orthorhombic La5In (Cmmm, no. 65) by r²SCAN -> width of the hyperbolic frequency range 0.00 eV, interband ε2 averaged over 800–2500 nm 59
orthorhombic GaO (Imm2, no. 44) by r²SCAN -> bulk-to-shear modulus ratio 1.75, speed of sound (longitudinal) 5.38 km/s, shear-wave speed cs 3.06 km/s, mean sound speed 3.40 km/s, Debye temperature 408 K, minimal lattice thermal conductivity (k_min) 1.0 W/(m·K)
LiAcP4O12 (C2/c) by r²SCAN -> average Bader charge of Li 0.91 e, average Bader charge of Ac 2.49 e, average Bader charge of P 3.88 e, average Bader charge of O -1.58 e
orthorhombic MgNiGeO4 (Imma, no. 74) by r²SCAN+U -> shear modulus of elasticity 79.4 GPa, E 207 GPa, Poisson's ratio (μ) 0.30, calculated density 5.06 g/cm^3, modulus of hydrostatic compression 177 GPa, elastic anisotropy (universal index) 1.1
triclinic C26H26Cd2N4O10 (P-1, no. 2) by r²SCAN+rVV10 -> electron density-of-states effective mass 14 m_0, effective DOS Nc (T = 300 K) 1.4e+21 cm^-3, gap to the next-higher conduction band 0.14 eV, hole effective mass mp* 42 m_0, in-plane hole effective mass 34 m_0, density of states effective mass of holes 18 m_0
Mg2CuGaSe4 (I-42m), +1.6% uniaxial strain along [110] by HISS+SOC -> calculated electronic band gap 2.58 eV
orthorhombic CaCu (Cmcm, no. 63) by r²SCAN -> lowest optical-branch frequency at the BZ center (negative for an imaginary mode) 120.3 cm^-1, total EPC strength λ 0.206, electron mean free path at 300 K 15.57 nm
amorphous As38Se37Te25 by r²SCAN+rVV10 (remark: a learned potential made the glass) -> mass density (ρ) 4.850 g/cm^3, E 16.388 GPa, average coordination number Z 2.403, average bond length 2.520 Å, formation energy per atom (E_form) 0.026 eV per atom
rhombohedral Ca2PdAl3 (R-3m, no. 166) by r²SCAN -> interband contribution to ε2 at 0.5 eV 58, interband contribution to ε2 at 0.75 eV 39, interband contribution to ε2 at 1 eV 38, interband contribution to ε2 at 1.25 eV 29, interband contribution to ε2 at 1.5 eV 21, interband contribution to ε2 at 2 eV 14
low-temperature ludwigite Fe3O2(BO3) by r²SCAN+U -> electron density-of-states effective mass 11 m_0, effective DOS Nc (T = 300 K) 9.4e+20 cm^-3, energy separation to the next conduction band of the same spin 0.00 eV, hole effective mass mp* 5.6 m_0, density of states effective mass of holes 9.4 m_0, valence band effective density of states Nv at 300 K 7.2e+20 cm^-3
orthorhombic SrRhC2 (Amm2, no. 38) by r²SCAN -> Vzz(Sr) -4.85 ×10²¹ V/m², quadrupole asymmetry parameter for strontium 0.29, absolute value of eQV_zz/h at the strontium nucleus 35.7 MHz, highest zero-field quadrupole resonance frequency of the Sr nuclei 5.92 MHz, Vzz(Rh) 8.17 ×10²¹ V/m², quadrupole asymmetry parameter for rhodium 0.94
tetragonal Mg4MnTe4Se (210) surface (I-4, no. 82), top layer Mg, then Mg2MnTe4Se by r²SCAN+rVV10 -> local magnetic moment of the topmost Mn atoms 4.41 μ_B